Simulation summary

## In3Se (space group Cmmm)
r2SCAN+rVV10 results
ε2 at 3 eV excluding the intraband (Drude) term: 18
ε2 at 5 eV excluding the intraband (Drude) term: 4.4

## SrPtP2 (space group P2/m)
r2SCAN results
ε2 at 0.5 eV excluding the intraband (Drude) term: 4.6
ε2 at 0.75 eV excluding the intraband (Drude) term: 3.6
ε2 at 1 eV excluding the intraband (Drude) term: 3.1
ε2 at 1.25 eV excluding the intraband (Drude) term: 4.4
ε2 at 1.5 eV excluding the intraband (Drude) term: 9.9
ε2 at 2 eV excluding the intraband (Drude) term: 18